First-principles data

Calculations on ordered FeTe0.75Se0.25S in Cm with PBEsol+DMFT yield a coefficient of the T-linear term in the electronic heat capacity of 4.692 mJ/(mol K²).
Calculations on Sc2Fe3RuC2P2 in Cm with PBEsol+DMFT yield a coefficient of the T-linear term in the electronic heat capacity of 13.26 mJ/(mol K²).
Calculations on TaCoIrAl in Pmmm (on the lattice of TaRuIrAl) with PBEsol+DMFT yield a coefficient of the T-linear term in the electronic heat capacity of 20.216 mJ/(mol K²).
Calculations on MgRh2CoC in P4/mmm with PBEsol+DMFT yield a coefficient of the T-linear term in the electronic heat capacity of 27.060 mJ/(mol K²).
With PBEsol+DMFT, we obtain for FeCoN2 in P-4m2 a coefficient of the T-linear term in the electronic heat capacity of 10.736 mJ/(mol K²).
Calculations on WCo5 in Cmmm with PBEsol+DMFT yield a coefficient of the T-linear term in the electronic heat capacity of 43.926 mJ/(mol K²).
With PBEsol+DMFT, we obtain for MnB4 in Pnnm (+2.25% [100] uniaxial strain) a coefficient of the T-linear term in the electronic heat capacity of 8.270 mJ/(mol K²).
Calculations on LaCoGe in P4/nmm (under biaxial strain of -0.75% in the (001) plane) with PBEsol+DMFT yield a coefficient of the T-linear term in the electronic heat capacity of 12.618 mJ/(mol K²).